DFT results

[r2SCAN+U shifted to the HSE06 gap] Y2MgCrO6 (space group P-1): calculated absorption onset energy minus bandgap = 0.07 eV, direct absorption edge (α = 10 μm⁻¹) = 3.53 eV, direct optical absorption coefficient α at λ = 589 nm = 0.00 per μm, limiting efficiency of a 0.5-micrometre-thick solar cell based on the direct absorption spectrum = 8.5 %
[r2SCAN shifted to the HSE06 gap] orthorhombic NaF2 (space group Immm): calculated absorption onset energy minus bandgap = 0.04 eV, direct absorption edge (α = 10 μm⁻¹) = 4.01 eV, direct optical absorption coefficient α at λ = 589 nm = 0.00 per μm, limiting efficiency of a 0.5-micrometre-thick solar cell based on the direct absorption spectrum = 0.0 %